First-principles data

| formula | symmetry | case | functional | remark | result |
|---|---|---|---|---|---|
| WPtNi2 | I-4m2 | - | PET-OMat-S (machine-learned potential) | - | Hill-averaged shear modulus G$_{H}$ 81.92 GPa; E$_{VRH}$ 221.7 GPa; single-crystal elastic constant C11 300.5 GPa; single-crystal elastic constant C12 243.2 GPa; single-crystal elastic constant C13 203.8 GPa; single-crystal elastic constant C33 365.0 GPa |
| ordered BiSbS0.5Se0.5Te2 | Cm, no. 8 | - | SevenNet-0+D3(BJ) (machine-learned potential) | - | Hill-averaged shear modulus G$_{H}$ 10.96 GPa; E$_{VRH}$ 30.13 GPa; highest Gamma-point phonon wavenumber of the calculated cell 207.0 cm⁻¹; mixing enthalpy with respect to Cm Sb$_{4}$SSeTe$_{4}$ and Cm Bi$_{4}$SSeTe$_{4}$ -0.824 meV/atom; ν (Hill average) 0.375 |
| orthorhombic potassium sodium gold selenide KNa$_{2}$AuSe$_{2}$ | Pnnm, orthorhombic | - | DFT-PBEsol | - | Hill-averaged shear modulus G$_{H}$ 10.10 GPa; E$_{VRH}$ 26.08 GPa; ν (Hill average) 0.291; longitudinal sound velocity v$_{l}$ (polycrystalline) 2.720 km/s; polycrystalline shear wave velocity 1.478 km/s |
| Ga5As4Sb | Imm2 | - | DFT-PBEsol | - | Hill-averaged shear modulus G$_{H}$ 39.94 GPa; E$_{VRH}$ 99.28 GPa; ν (Hill average) 0.243; Vickers hardness H$_{V}$ from an empirical formula 6.030 GPa; longitudinal sound velocity v$_{l}$ (polycrystalline) 4.675 km/s; polycrystalline shear wave velocity 2.724 km/s |
| PtZr3SSe7 | P3m1 | - | rVV10 | - | Hill-averaged shear modulus G$_{H}$ 23.53 GPa; E$_{VRH}$ 58.49 GPa; single-crystal elastic constant C11 116.5 GPa; single-crystal elastic constant C12 29.54 GPa; single-crystal elastic constant C13 14.65 GPa; single-crystal elastic constant C33 40.18 GPa |
| monoclinic ordered Ti$_{2}$In$_{0.5}$Ga$_{0.5}$ | C2/m, monoclinic | - | SevenNet-0 (machine-learned potential) | doubtful: it relaxed to a cell whose proportions differ from the given one's by over 8% | Hill-averaged shear modulus G$_{H}$ 17.85 GPa; E$_{VRH}$ 50.62 GPa; ν (Hill average) 0.418; longitudinal sound velocity v$_{l}$ (polycrystalline) 4.624 km/s; polycrystalline shear wave velocity 1.736 km/s; elastic-constant Debye temperature T$_{D}$ 225.6 K |
| tetragonal W-Cu-Ni compound WCuNi$_{2}$ | I-4m2, tetragonal | - | PET-OMat-S (machine-learned potential) | - | Hill-averaged shear modulus G$_{H}$ 65.99 GPa; E$_{VRH}$ 180.0 GPa; single-crystal elastic constant C11 274.1 GPa; single-crystal elastic constant C12 208.3 GPa; single-crystal elastic constant C13 187.0 GPa; single-crystal elastic constant C33 268.9 GPa |
| hexagonal barium aluminum indium oxide BaAl$_{2}$In$_{2}$O$_{7}$ | P6$_{3}$/m, hexagonal | at 4.5 GPa | DFT-PBEsol | - | Hill-averaged shear modulus G$_{H}$ 60.09 GPa; E$_{VRH}$ 159.4 GPa; single-crystal elastic constant C11 228.1 GPa; single-crystal elastic constant C12 121.3 GPa; single-crystal elastic constant C13 102.5 GPa |
| K4AuBr2Cl | P2/m | - | DFT (LDA) | - | Hill-averaged shear modulus G$_{H}$ 8.79 GPa; E$_{VRH}$ 23.16 GPa; ν (Hill average) 0.317; longitudinal sound velocity v$_{l}$ (polycrystalline) 3.015 km/s; polycrystalline shear wave velocity 1.560 km/s; elastic-constant Debye temperature T$_{D}$ 164.6 K |
| Ti3TaC2N2 | R-3m | - | PET-OMAD-S (machine-learned potential) | - | Hill-averaged shear modulus G$_{H}$ 168.0 GPa; E$_{VRH}$ 415.1 GPa; single-crystal elastic constant C11 472.2 GPa; single-crystal elastic constant C12 140.2 GPa; single-crystal elastic constant C13 170.2 GPa; single-crystal elastic constant C33 448.1 GPa |
| monoclinic Cu-Co-Ni compound Cu$_{2}$Co$_{8}$Ni | C2/m, monoclinic | - | EAM (force field) | - | Hill-averaged shear modulus G$_{H}$ 64.08 GPa; E$_{VRH}$ 170.6 GPa; highest Gamma-point phonon wavenumber of the calculated cell 297.1 cm⁻¹; ν (Hill average) 0.332; longitudinal sound velocity v$_{l}$ (polycrystalline) 5.366 km/s; polycrystalline shear wave velocity 2.694 km/s |
| LuOBr | Pmmn | - | r2SCAN+D3(BJ) | - | Hill-averaged shear modulus G$_{H}$ 21.07 GPa; E$_{VRH}$ 52.35 GPa; ν (Hill average) 0.242 |